DFT results

With r²SCAN with HSE06 band edges, we obtain for Ho on Ag's site in K2AgSb3O9 (space group Pn-3) (remark: further charges may be stable; 4f levels left out) a transition level above valence band (+2/+1) of 2.71 eV, a transition level below conduction band (+2/+1) of 0.21 eV, a transition level above valence band (+1/0) of 2.86 eV and a transition level below conduction band (+1/0) of 0.05 eV. With r2SCAN meta-GGA, we obtain for N on O's site next to interstitial H in hexagonal La2O3 (space group P-3m1) (remark: the host may rearrange around N_O–H_i(+2)) a transition level above valence band (+2/0) of 0.73 eV. Calculations on the S self-interstitial in NaRbS (space group P4/nmm, No. 129) with r²SCAN+rVV10 with HSE06 band edges yield a transition level above valence band (+2/+1) of 0.02 eV, a transition level below conduction band (+2/+1) of 3.45 eV, a transition level above valence band (+1/0) of 0.25 eV, a transition level below conduction band (+1/0) of 3.21 eV, a transition level above valence band (0/-2) of 3.33 eV and a transition level below conduction band (0/-2) of 0.13 eV. Calculations on Cl replacing Se in LiGeSe2 (space group P-1, No. 2) (crystallographic site 2i, (x, y, z) = (0.26, 0.66, 0.07)) with HSE06 hybrid DFT yield a transition level above valence band (+1/-1) of 1.37 eV and a transition level below conduction band (+1/-1) of 0.69 eV. Calculations on Pb replacing Bi in stibnite-type BiSbSe3 with HSE06 hybrid DFT yield a transition level above valence band (+1/-1) of 0.47 eV and a transition level below conduction band (+1/-1) of 0.87 eV. Calculations on Al on Ge's site in α-PbO2-type GeO2 (space group Pbcn) with DD-RSH-CAM (remark: further charges may be stable) yield a transition level above valence band (0/-1) of 1.74 eV and a transition level below conduction band (0/-1) of 3.51 eV. With HSE06 hybrid DFT, we obtain for Dy replacing Hg in HgCu2SiS4 (space group Pmn21, No. 31) (remark: further charges may be stable; 4f levels left out) a transition level above valence band (+1/0) of 1.59 eV and a transition level below conduction band (+1/0) of 0.05 eV. Calculations on Al on Ge's site in AgCuCdGeSe4 (space group I-4) with r²SCAN+rVV10 with HSE06 band edges yield a transition level above valence band (0/-1) of 0.05 eV and a transition level below conduction band (0/-1) of 0.76 eV. With r²SCAN with HSE06 band edges, we obtain for F on O's site in H-type La2Si2O7 (space group P-1) (site 2i at 0.06 0.98 0.15) (remark: further charges may be stable) a transition level above valence band (+1/-1) of 4.95 eV and a transition level below conduction band (+1/-1) of 1.89 eV. With DD-RSH-CAM, we obtain for F on O's site in Se2O5 (space group P21/c) (site 4e at 0.21 0.61 0.88) a transition level above valence band (+1/-1) of 3.32 eV and a transition level below conduction band (+1/-1) of 3.16 eV. Calculations on a defect pair of Si replacing Y and Si replacing Y in C-type yttrium sesquioxide with r2SCAN meta-GGA yield a transition level above valence band (+3/+2) of -0.12 eV. Calculations on interstitial N in amorphous Al3O3N (mean over sites) with HSE06 hybrid DFT (remark: this method failed its lab check in oxides; a learned potential made the glass) yield a transition level above valence band (-2/-3) of 2.71 eV, a transition level below conduction band (-2/-3) of 1.86 eV, a transition level above valence band (+1/-1) of 1.99 eV, a transition level below conduction band (+1/-1) of 2.58 eV, a transition level above valence band (0/-2) of 2.82 eV and a transition level below conduction band (0/-2) of 1.75 eV. Calculations on a missing Zn atom in chalcopyrite-type zinc germanium diphosphide with HSE06 hybrid DFT (remark: further charges may be stable) yield a transition level above valence band (+2/+1) of 0.25 eV, a transition level below conduction band (+2/+1) of 1.64 eV, a transition level above valence band (+1/-2) of 0.48 eV and a transition level below conduction band (+1/-2) of 1.41 eV. With HSE06 hybrid DFT, we obtain for a Na antisite on the Pb site in PbNaB5O9 (space group P21/c, No. 14) (remark: further charges may be stable) a transition level above valence band (0/-1) of 0.83 eV and a transition level below conduction band (0/-1) of 5.12 eV. With HSE06 hybrid DFT, we obtain for Ca replacing Y in YF3 (yttrium(III) fluoride) (space group P63/m, No. 176) (remark: further charges may be stable) a transition level above valence band (0/-1) of 1.22 eV and a transition level below conduction band (0/-1) of 9.21 eV. Calculations on N on O's site in K2Cd(SeO3)2 (space group R-3m) with HSE06 hybrid DFT yield a transition level above valence band (+1/0) of 0.95 eV, a transition level below conduction band (+1/0) of 4.52 eV, a transition level above valence band (0/-1) of 2.27 eV and a transition level below conduction band (0/-1) of 3.20 eV. With r2SCAN meta-GGA, we obtain for a defect pair of Cl replacing O and Y replacing Zr in monoclinic zirconium(IV) oxide a transition level above valence band (0/-1) of 4.14 eV. With r²SCAN with HSE06 band edges, we obtain for N replacing O in In8Ba8O19 (space group Cm, No. 8) (4b site (0.22, 0.11, 0.26)) a transition level above valence band (0/-1) of 1.36 eV and a transition level below conduction band (0/-1) of 1.15 eV. With PBE0, we obtain for Al on Hf's site next to W on Hf's site in HfZrO4 (space group Pc) (an ordered alloy) a transition level above valence band (+2/+1) of 1.14 eV, a transition level above valence band (+1/0) of 3.73 eV, a transition level above valence band (0/-1) of 4.24 eV and a transition level above valence band (-1/-2) of 5.09 eV. Calculations on S replacing O in CaTe3O8 (space group C2/c, No. 15) (site (0.1, 0.24, 0.12), multiplicity 8, Wyckoff letter f) with r²SCAN with HSE06 band edges (remark: further charges may be stable) yield a transition level above valence band (+4/0) of 1.39 eV and a transition level below conduction band (+4/0) of 2.30 eV. With PBE0, we obtain for a defect pair of La replacing Ca and an interstitial H atom in cubic calcium difluoride (remark: the host may rearrange around La_Ca–H_i(-1); the host may rearrange around La_Ca–H_i(-2)) a transition level above valence band (-1/-2) of 9.78 eV. With r²SCAN with HSE06 band edges, we obtain for N replacing O in scheelite-type yttrium vanadate (space group I41/a, No. 88) (remark: further charges may be stable) a transition level above valence band (+3/+2) of 1.14 eV, a transition level below conduction band (+3/+2) of 3.26 eV, a transition level above valence band (+2/+1) of 1.57 eV, a transition level below conduction band (+2/+1) of 2.82 eV, a transition level above valence band (+1/0) of 1.75 eV and a transition level below conduction band (+1/0) of 2.65 eV. With HSE06 hybrid DFT, we obtain for N replacing O in MoAl2O6 (space group P42/mnm, No. 136) (crystallographic position 8j, x/a = 0.3, y/b = 0.3, z/c = 0.33) a transition level above valence band (+3/+2) of 0.82 eV and a transition level below conduction band (+3/+2) of 1.39 eV. With r²SCAN+rVV10 with HSE06 band edges, we obtain for H on Se's site in orthorhombic Sb2Se3 (space group Pnma) (site 4c at 0.37 0.25 0.55) (remark: further charges may be stable) a transition level above valence band (+1/-1) of 0.95 eV and a transition level below conduction band (+1/-1) of 0.46 eV. With DD-RSH-CAM, we obtain for N replacing O in Al2Ca3Si3O12 garnet (remark: further charges may be stable) a transition level above valence band (+3/+2) of 1.28 eV, a transition level below conduction band (+3/+2) of 7.90 eV, a transition level above valence band (+2/+1) of 2.65 eV, a transition level below conduction band (+2/+1) of 6.53 eV, a transition level above valence band (+1/0) of 3.12 eV and a transition level below conduction band (+1/0) of 6.06 eV. Calculations on La replacing Sr in n = 2 Ruddlesden–Popper Ti2Sr3O7 (4e Wyckoff site, (x, y, z) = (0, 0, 0.18)) with r²SCAN with HSE06 band edges (remark: Its formation energy is below zero at every Fermi level, so either the crystal takes up this defect in bulk, or a competing phase that would limit it isn't listed) yield a transition level above valence band (+1/0) of 3.44 eV and a transition level below conduction band (+1/0) of 0.00 eV. Calculations on Mg replacing In in ordered InAs0.75P0.25 (space group P-43m, No. 215) with r²SCAN+rVV10 with HSE06 band edges yield a transition level above valence band (0/-1) of 0.03 eV and a transition level below conduction band (0/-1) of 0.62 eV. With HSE06 hybrid DFT, we obtain for Ni replacing Sr in orthorhombic distrontium silicide (4c lattice site at (0.15, 0.25, 0.58) in reduced coordinates) (remark: further charges may be stable) a transition level above valence band (+2/-1) of 0.27 eV and a transition level below conduction band (+2/-1) of 0.54 eV. Calculations on F on Se's site in As2Se3 (space group C2/m) (site 4i at 0.27 0 0.33) with HSE06 hybrid DFT yield a transition level above valence band (+1/-1) of 0.70 eV and a transition level below conduction band (+1/-1) of 0.30 eV. Calculations on interstitial H in amorphous LaAlO3 (mean over sites) with r2SCAN meta-GGA (remark: the same calculation in HSE06 failed its lab check; a learned potential made the glass) yield a transition level above valence band (+1/0) of 3.91 eV, a transition level above valence band (0/-1) of 1.57 eV and a transition level above valence band (+1/-1) of 2.74 eV. With HSE06 hybrid DFT, we obtain for a defect pair of a missing O atom and an interstitial H atom in zircon (ZrSiO4) a transition level above valence band (-1/-2) of 5.56 eV, a transition level below conduction band (-1/-2) of 0.89 eV, a transition level above valence band (-2/-3) of 6.16 eV and a transition level below conduction band (-2/-3) of 0.30 eV. Calculations on Al replacing Zn in ordered ZnTe0.75Se0.25 (space group P-43m, No. 215) with HSE06 hybrid DFT (remark: further charges may be stable) yield a transition level above valence band (+1/0) of 2.07 eV and a transition level below conduction band (+1/0) of 0.02 eV.